Simulation summary

We ran a search for surface states (r2SCAN) on Al4SiC4 [P63mc] (remark: may differ on a face or cut of like energy; a learned potential puts a cut that couldn't be used 0.64 J/m² lower) and found that its calculated part of the gap that surface states fill is 1.47 eV.